inverse Heusler Fe2CoSi [F-43m], gap: HSE06 by r²SCAN, with independent particles → thickness for an optical density of 3 at 193 nm 59 nm, film's refractive index n at 193 nm 2.22, film's extinction coefficient k at 193 nm 1.77
Mo$_{3}$Si$_{4}$ [I4/mmm, #139], gap: HSE06 by r²SCAN, with independent particles → thickness for an optical density of 3 at 193 nm 32 nm, film's refractive index n at 193 nm 2.71, film's extinction coefficient k at 193 nm 3.17